anti-La2O3-type Mg3Sb2 | r²SCAN+rVV10 | single-axis rms displacement u_rms (Mg, 298 K): 0.133 Å | single-axis rms displacement u_rms (Sb, 298 K): 0.110 Å
Mn15O20Br6 in Fm-3m | r²SCAN+U | single-axis rms displacement u_rms (Mn, 298 K): 0.070 Å | single-axis rms displacement u_rms (O, 298 K): 0.077 Å | single-axis rms displacement u_rms (Br, 298 K): 0.095 Å
BaSr3Bi2O in I4mm | r²SCAN+rVV10 | single-axis rms displacement u_rms (Ba, 298 K): 0.112 Å | single-axis rms displacement u_rms (Sr, 298 K): 0.104 Å | single-axis rms displacement u_rms (Bi, 298 K): 0.101 Å | single-axis rms displacement u_rms (O, 298 K): 0.107 Å
Na2GeO3 in Cmc21 | DFT-r2SCAN | single-axis rms displacement u_rms (Na, 298 K): 0.112 Å | single-axis rms displacement u_rms (Ge, 298 K): 0.079 Å | single-axis rms displacement u_rms (O, 298 K): 0.103 Å
Ba3NiON2 in P4/mmm | DFT-r2SCAN | single-axis rms displacement u_rms (Ba, 298 K): 0.099 Å | single-axis rms displacement u_rms (Ni, 298 K): 0.091 Å | single-axis rms displacement u_rms (O, 298 K): 0.132 Å | single-axis rms displacement u_rms (N, 298 K): 0.108 Å
Sr3HoRhO6 in R-3c | DFT-r2SCAN | single-axis rms displacement u_rms (Sr, 298 K): 0.074 Å | single-axis rms displacement u_rms (Ho, 298 K): 0.062 Å | single-axis rms displacement u_rms (Rh, 298 K): 0.055 Å | single-axis rms displacement u_rms (O, 298 K): 0.081 Å
RbHoS2 in R-3m | r²SCAN+rVV10 | single-axis rms displacement u_rms (Rb, 298 K): 0.120 Å | single-axis rms displacement u_rms (Ho, 298 K): 0.084 Å | single-axis rms displacement u_rms (S, 298 K): 0.090 Å
La2ZnPdO6 in P21/c | DFT-r2SCAN | single-axis rms displacement u_rms (La, 298 K): 0.076 Å | single-axis rms displacement u_rms (Zn, 298 K): 0.074 Å | single-axis rms displacement u_rms (Pd, 298 K): 0.057 Å | single-axis rms displacement u_rms (O, 298 K): 0.088 Å
GdScO3 in R-3 | DFT-r2SCAN | single-axis rms displacement u_rms (Gd, 298 K): 0.072 Å | single-axis rms displacement u_rms (Sc, 298 K): 0.067 Å | single-axis rms displacement u_rms (O, 298 K): 0.081 Å
Li10B14O25Cl2 in F23 | DFT-r2SCAN | single-axis rms displacement u_rms (Li, 298 K): 0.118 Å | single-axis rms displacement u_rms (B, 298 K): 0.068 Å | single-axis rms displacement u_rms (O, 298 K): 0.071 Å | single-axis rms displacement u_rms (Cl, 298 K): 0.099 Å
CrCoPt2 in P4/mmm | DFT-r2SCAN | single-axis rms displacement u_rms (Cr, 298 K): 0.067 Å | single-axis rms displacement u_rms (Co, 298 K): 0.068 Å | single-axis rms displacement u_rms (Pt, 298 K): 0.061 Å
SnTe in R3m | r²SCAN+rVV10 | single-axis rms displacement u_rms (Sn, 298 K): 0.130 Å | single-axis rms displacement u_rms (Te, 298 K): 0.108 Å